DFT results

monoclinic Ba3Pu2O7 [C2/m, No. 12] was studied in r2SCAN+U, where its mean Bader basin volume (Ba) equals 25.5 Å³, its mean Bader basin volume (Pu) equals 15.4 Å³ and its mean Bader basin volume (O) equals 15.7 Å³.
Within r2SCAN meta-GGA, Li7VN4 [P42/nmc] is found to have a bulk modulus of 83 GPa.
Within r2SCAN with HSE06 band edges, the Sr–ZnS(110) interface (remark: this method failed a lab check: a barrier's change between two contacts on one III–V crystal; this method failed a lab check: a barrier's change between two nitrides or other such compounds on Si or Ge) is found to have an electron barrier of 0.694 eV and a hole barrier of 2.66 eV.
Within r2SCAN meta-GGA, trigonal CdPbSnSe3 [P3m1, No. 156] is found to have a theoretical band gap of 0.4 eV.